Computed values

orthorhombic magnesium silicide (Pnma), electrons
functional: r2SCAN+SOC
remark: The undoped crystal's own electrons and holes change the coefficient by 10 μV/K or more up to 10²⁰ per cm³ at 300 K, up to 10²¹ at 600 K and up to 10²¹ at 900 K, and the second set's often at heavier doping and lower temperature too. Those values, of which some even have their sign reversed, hang on the overlap, and on giving electrons and holes the same relaxation time. r2SCAN can close a real gap
Seebeck coefficient at 600 K (doping 1e+18 per cm³): 9 μV/K
Seebeck coefficient at 600 K (doping 1e+19 per cm³): 9 μV/K
Seebeck coefficient at 600 K (doping 1e+20 per cm³): 6 μV/K
Seebeck coefficient at 600 K (doping 1e+21 per cm³): -22 μV/K